Pd3Y2Ca (P4/mmm, #123) by DFT (r2SCAN) -> resistivity × MFP, worst axis 12.6 ×10⁻¹⁶ Ω m²
Ba2PdZn3Ge4 (P-4m2) by DFT (r2SCAN) -> resistivity × MFP, worst axis 47.3 ×10⁻¹⁶ Ω m²
GaIrMnV (I-4m2, #119) by DFT (r2SCAN) -> resistivity × MFP, worst axis 15.6 ×10⁻¹⁶ Ω m², transport spin polarization Pt -29 %
GaMnSe3 (Cmc21, #36) by r²SCAN+rVV10 -> resistivity × MFP, worst axis 98.8 ×10⁻¹⁶ Ω m², transport spin polarization Pt 100 %
SrNb7O9 (P4/mmm) by DFT (r2SCAN) -> resistivity × MFP, worst axis 69.6 ×10⁻¹⁶ Ω m²
ScMg5S6 (C2/m, #12) by DFT (r2SCAN) -> resistivity × MFP, worst axis 361 ×10⁻¹⁶ Ω m²
Ba2AuGaN (P21/m) by r²SCAN+rVV10 -> resistivity × MFP, worst axis 91.9 ×10⁻¹⁶ Ω m²
Ca3LaPt4 (P4/mmm) by DFT (r2SCAN) -> resistivity × MFP, worst axis 20.8 ×10⁻¹⁶ Ω m²
YFe12B6 (R-3m) by DFT (r2SCAN) -> resistivity × MFP, worst axis 16.5 ×10⁻¹⁶ Ω m², transport spin polarization Pt 60 %
SnGa4Pd3Ca2 (P-4m2, #115) by DFT (r2SCAN) -> resistivity × MFP, worst axis 39.5 ×10⁻¹⁶ Ω m²
SnCr2TlO8 (C2/m, #12) by r²SCAN+U -> resistivity × MFP, worst axis 186 ×10⁻¹⁶ Ω m², transport spin polarization Pt 100 %
GaSrGe2 (P-3m1, #164) by DFT (r2SCAN) -> resistivity × MFP, worst axis 136 ×10⁻¹⁶ Ω m²